Calculated properties

## Fe2C (I4/mcm)
r2SCAN results
volume of the conventional unit cell: 106.9 Å³
number of formula units Z: 4
volume per atom: 8.906 Å³

## YP5 (yttrium phosphide) (P21/m)
HSE06 results
volume of the conventional unit cell: 241.7 Å³
number of atoms in the cell: 12

## Hf2ZrTe3S2Se (Cm)
BEEF-vdW results
unit-cell volume (Z = 2): 535.4 Å³
volume per atom: 29.75 Å³

## RbKLiAs (rubidium potassium lithium arsenide) (P21/m)
HSE06 results
volume of the conventional unit cell: 257.7 Å³
number of atoms in the cell: 8

## Ag2GeS2Te (Imm2)
SevenNet-0 (machine-learned potential) results
cell volume V: 311.5 Å³
number of atoms in the cell: 12
volume per atom: 25.96 Å³

## Ba2SnBi4 (I4/mmm)
r2SCAN+rVV10 results
conventional cell volume (14 atoms): 508.3 Å³

## Cs2NaTaSe4 (cesium sodium tantalum selenide) (I-42m)
SCAN results
volume of the conventional unit cell (16 atoms): 563.1 Å³

## BaPdAl2O5 (barium palladium aluminum oxide) (Pmmn)
r2SCAN results
unit cell volume: 280.3 Å³
number of atoms in the cell: 18
volume per atom: 15.57 Å³

## Pb8Zr5Ti3O24 (lead zirconium titanium oxide) (Pm)
r2SCAN results
volume of the conventional unit cell: 558.4 Å³
number of formula units Z: 1

## AuInCl4 (gold indium chloride) (C2/m)
PBEsol+D3 results
cell volume V: 276.3 Å³
number of formula units Z: 2
volume per atom: 23.03 Å³

## YScN2 (yttrium scandium nitride) (P-1)
PBE results
volume of the unit cell (Z = 4): 211.0 Å³

## Ba2 Ga10 Ir2 La5 Sr1 (R-3m)
r2SCAN+rVV10 results
unit cell volume (hexagonal axes, 60 atoms): 1669 Å³

## Na4InBr5 (I4/m)
r2SCAN+D4 results
volume of the conventional unit cell: 567.0 Å³
number of formula units Z: 2
volume per atom: 28.35 Å³

## Mn2Fe3 (C2/c)
r2SCAN results
volume of the conventional unit cell: 265.6 Å³
number of formula units Z: 4

## Gd1 In7 Se19 Te1 (P1)
r2SCAN+rVV10 results
cell volume V (Z = 1): 808.6 Å³

## CaMg2Sb2 (calcium magnesium antimonide) (P-3m1)
PW91 results
cell volume: 145.3 Å³
number of formula units Z: 1
volume per atom: 29.05 Å³

## K1 O4 Se1 (P-1)
PET-MAD-S 1.6 (machine-learned potential) results
unit cell volume: 203.8 Å³
number of atoms in the cell: 12

## Pb2ZnSSe2 (Imm2)
HSE06 results
unit cell volume: 299.0 Å³
number of formula units Z: 2
volume per atom: 24.92 Å³

## BiO2 (P2/c)
r2SCAN results
volume of the unit cell (12 atoms): 174.6 Å³

## orthorhombic perovskite CaMnO3
r2SCAN+rVV10 results
unit-cell volume: 203.2 Å³
number of formula units Z: 4

## CrBr3 (chromium bromide) (R-3)
r2SCAN+U+rVV10 results
unit cell volume (hexagonal axes): 638.6 Å³
number of formula units Z: 6

## B1 F6 Na3 (C2/m)
r2SCAN results
volume of the conventional unit cell (40 atoms): 515.6 Å³
volume per atom: 12.89 Å³

## HgZnTe2 (R3m)
Stillinger-Weber (force field) results
volume of the conventional unit cell (hexagonal axes): 741.4 Å³
number of atoms in the cell: 24
volume per atom: 30.89 Å³

## Mg2SrSn2S5 (magnesium strontium tin sulfide) (I4/mmm)
SevenNet-0 (machine-learned potential) results
unit cell volume (Z = 2): 468.9 Å³
volume per atom: 23.45 Å³